DFT results

Q: What does r²SCAN give for Fr₂In₃ (I4/mmm)?
A: The interband onset is 0.39 eV, the sunlight absorbed by an opaque piece is 48 %, the daylight through a 10 nm film is 26 %, the width of hyperbolic range is 0.00 eV and the mean interband ε2 from 800 to 2500 nm is 16.

Q: What does r²SCAN give for Li2CaSi (Pmmn)?
A: The interband onset is 0.92 eV, the sunlight absorbed by an opaque piece is 57 %, the daylight through a 10 nm film is 24 %, the width of hyperbolic range is 0.03 eV and the mean interband ε2 from 800 to 2500 nm is 2.4.